Calculated properties

DFT-r2SCAN run on K₂HfIrO₆ (Fm-3m) finished: magnetic moment = 0.00 μB per formula unit
DFT-r2SCAN run on LiSr2CoN2 (P42/mnm) finished: magnetic moment = 2.00 μB per formula unit
DFT-r2SCAN run on NaMnTeO₆ (P-31c) finished: magnetic moment = 2.00 μB per formula unit
DFT-r2SCAN run on YFeRuB₂ (I-4m2) finished: magnetic moment = 2.09 μB per formula unit
DFT-HSE06 run on NaLaCuWO6 (P21/m) finished: magnetic moment = 0.00 μB per formula unit
DFT-r2SCAN run on NaMgVO₄ (Cmcm) finished: magnetic moment = 0.00 μB per formula unit
DFT-r2SCAN run on ScGaO₃ (P6₃/mmc) finished: magnetic moment = 0.00 μB per formula unit
r2SCAN+U+rVV10 run on FeGeF₇ (P2₁/m) finished: magnetic moment = 0.00 μB per formula unit
DFT-r2SCAN run on Hf7Ir3 (P63mc) finished: magnetic moment = 0.00 μB per formula unit
DFT-r2SCAN run on calcite calcium carbonate (R-3c) finished: magnetic moment = 0.00 μB per formula unit
DFT-r2SCAN run on W₃Cr₄ (I4/mmm) finished: magnetic moment = 0.00 μB per formula unit
DFT-r2SCAN run on NiPt₂In₆ (I4/mmm) finished: magnetic moment = 0.00 μB per formula unit
r2SCAN+U run on Ba₂Cu₄Te₄O₁₁Cl₄ (P-1) finished: magnetic moment = 0.00 μB per formula unit
r2SCAN+rVV10 run on Rb₃Na₃Gd₂Br₁₂ (P1) (remark: the magnetic order is undecided) finished: magnetic moment = 14.0 μB per formula unit
r2SCAN+rVV10 run on Mg₈HgZn₃Te₁₂ (P1) finished: magnetic moment = 0.00 μB per formula unit
DFT-PBEsol run on PdCo7 (Fmmm) (remark: another spin order may be lower) finished: magnetic moment = 11.96 μB per formula unit